Computed values

With r2SCAN+rVV10, we obtain for PdRhSe4 (palladium rhodium selenide) (P2/m) a shear modulus of 27.4 GPa, a Young's modulus of 72.5 GPa, a Poisson ratio of 0.32, a density of 7.39 g/cm³, a hydrostatic bulk modulus of 61.9 GPa and a universal anisotropy index of 2.0. Calculations on C5H4MnN2O5 (P21) with r2SCAN+rVV10 yield a shear modulus of 9.6 GPa, a Young's modulus of 25.7 GPa, a Poisson ratio of 0.34, a density of 2.19 g/cm³, a hydrostatic bulk modulus of 15.2 GPa and a universal anisotropy index of 13.